Calculated properties

Crystal	Space group	Method	Result
orthorhombic AgSnGeS4	No. 74	r²SCAN	elastic stiffness C44 33.3 GPa; elastic stiffness C55 7.9 GPa; elastic stiffness C66 8.1 GPa
orthorhombic Ti6Ir5Cu	No. 65	r²SCAN	elastic stiffness C44 95.8 GPa; elastic stiffness C55 99.6 GPa; elastic stiffness C66 79.2 GPa
orthorhombic Co2Ni	No. 62	r²SCAN	elastic stiffness C44 151 GPa; elastic stiffness C55 45.8 GPa; elastic stiffness C66 156 GPa
tetragonal CaIrSi3	No. 107	r²SCAN	elastic stiffness C11 154 GPa; elastic stiffness C12 89.5 GPa; elastic stiffness C13 95.5 GPa; elastic stiffness C33 215 GPa; elastic stiffness C44 55.5 GPa; elastic stiffness C66 49.7 GPa